hybrid DFT (HSE06) predicts that Te on Bi's site in BaMg2Bi2 [P-3m1] has an E(+1/0) - E_VBM of 1.12 eV and an E_CBM - E(+1/0) of 0.00 eV. hybrid DFT (HSE06) gives Ba on La's site in Ba4La3F17 [P1] (site 1a at 0.34 0.21 0.91) (remark: further charges may be stable) an E(0/−1) - E_VBM of 1.08 eV and an E_CBM - E(0/−1) of 7.20 eV. PBE0 gives a Si–O defect pair (Si(Y)–O(i)) in bixbyite Y2O3 an E(+1/−1) - E_VBM of 2.18 eV and an E(−1/−3) - E_VBM of 5.66 eV. r2SCAN+rVV10 with HSE06 band edges predicts that S on Se's site in AgInP2Se6 [P-31c] has an E(+1/0) - E_VBM of 0.10 eV and an E_CBM - E(+1/0) of 1.35 eV. r2SCAN with HSE06 band edges gives Si vacancy in Ba2AgSi3 [Fddd] (site 32h at 0.11 0.3 0.88) (remark: further charges may be stable) an E(+1/0) - E_VBM of 0.13 eV and an E_CBM - E(+1/0) of 0.04 eV. hybrid DFT (HSE06) predicts that Si on Ga's site in Cu2GaAlO4 [P-3m1] has an E(+1/0) - E_VBM of 2.80 eV and an E_CBM - E(+1/0) of 0.09 eV. r2SCAN+rVV10 with HSE06 band edges gives a substitutional Sr impurity at the Cs site in anti-CdCl2-type Cs2O an E(+1/0) - E_VBM of 1.73 eV and an E_CBM - E(+1/0) of 0.53 eV. hybrid DFT (HSE06) predicts that a substitutional Fe impurity at the Mg site in olivine-type Mg2GeS4 (crystallographic site 4a located at 0, 0, 0) has an E(+1/0) - E_VBM of 0.79 eV, an E_CBM - E(+1/0) of 2.70 eV, an E(0/−1) - E_VBM of 3.46 eV and an E_CBM - E(0/−1) of 0.04 eV. r2SCAN+rVV10 with HSE06 band edges predicts that interstitial Rb in RbDyS2 [R-3m] (remark: 4f levels left out) has an E(+1/0) - E_VBM of 3.13 eV and an E_CBM - E(+1/0) of 0.06 eV. r2SCAN with HSE06 band edges gives interstitial Ga in Ga2O3 [Pbcn] (remark: further charges may be stable) an E(+3/+1) - E_VBM of 3.68 eV and an E_CBM - E(+3/+1) of 0.62 eV. hybrid DFT (HSE06) predicts that As on Si's site next to N on O's site in alpha-quartz SiO2 [P3221] (remark: the host may rearrange around As_Si–N_O(-2)) has an E(0/−2) - E_VBM of 5.99 eV and an E_CBM - E(0/−2) of 1.80 eV. hybrid DFT (HSE06) gives a N interstitial in N3 Sr2 Ta1 [C2/c] (remark: further charges may be stable) an E(−1/−3) - E_VBM of 3.20 eV and an E_CBM - E(−1/−3) of 0.31 eV. r2SCAN+rVV10 with HSE06 band edges gives a S interstitial in Mg4 S1 Te3 [Pmn21] an E(+1/0) - E_VBM of 0.66 eV, an E_CBM - E(+1/0) of 2.68 eV, an E(0/−1) - E_VBM of 2.04 eV, an E_CBM - E(0/−1) of 1.29 eV, an E(−1/−2) - E_VBM of 2.11 eV and an E_CBM - E(−1/−2) of 1.22 eV. r2SCAN with HSE06 band edges gives Mg on Si's site in wadsleyite (Mg2SiO4) [Imma] (remark: further charges may be stable) an E(−1/−2) - E_VBM of 2.84 eV and an E_CBM - E(−1/−2) of 3.79 eV. hybrid DFT (HSE06) gives antisite Cu on the Si sublattice in stannite Cu2HgSiTe4 (remark: further charges may be stable) an E(−1/−2) - E_VBM of 0.52 eV. r2SCAN with HSE06 band edges predicts that a substitutional Li impurity at the Ca site in Ca1 O3 Sn1 [Pnma] has an E(0/−1) - E_VBM of 1.20 eV and an E_CBM - E(0/−1) of 2.99 eV. r2SCAN with HSE06 band edges predicts that a H interstitial defect in Ir1 O6 Y3 [R-3] has an E(+1/−1) - E_VBM of 1.70 eV and an E_CBM - E(+1/−1) of 2.15 eV. hybrid DFT (HSE06) predicts that a Na–vacancy defect pair (Na(Cd)–V(Cd)) in Cd1 Te1 has an E(0/−1) - E_VBM of 0.14 eV, an E_CBM - E(0/−1) of 1.38 eV, an E(−1/−3) - E_VBM of 1.11 eV and an E_CBM - E(−1/−3) of 0.40 eV. r2SCAN with HSE06 band edges gives a substitutional Cl impurity at the O site in cubic spinel ZnIn2O4 (remark: further charges may be stable) an E(+1/0) - E_VBM of 2.92 eV and an E_CBM - E(+1/0) of 0.03 eV. hybrid DFT (HSE06) predicts that a H interstitial defect in Al4 As3 Sb1 [P-43m] has an E(+1/−1) - E_VBM of 0.73 eV and an E_CBM - E(+1/−1) of 0.63 eV. DD-RSH-CAM predicts that a Sr interstitial in O4 Sr1 W1 [P4/nbm] (remark: further charges may be stable) has an E(+2/+1) - E_VBM of 5.12 eV and an E_CBM - E(+2/+1) of 2.01 eV. r2SCAN with HSE06 band edges gives a substitutional Cl impurity at the O site in Mg1 O5 Zn4 [P3m1] (Wyck. 1b, frac. coords. 1/3 2/3 0.82) (remark: further charges may be stable) an E(+1/0) - E_VBM of 2.67 eV and an E_CBM - E(+1/0) of 0.05 eV. DD-RSH-CAM gives a Te interstitial in Sc2 Se2 Te1 [Immm] an E(0/−1) - E_VBM of 1.43 eV and an E_CBM - E(0/−1) of 0.08 eV. hybrid DFT (HSE06) gives Si on As's site in BaAs2O6 [C2/c] (site 4e at 0 0.53 0.25) (remark: further charges may be stable) an E(0/−1) - E_VBM of 0.88 eV and an E_CBM - E(0/−1) of 4.12 eV.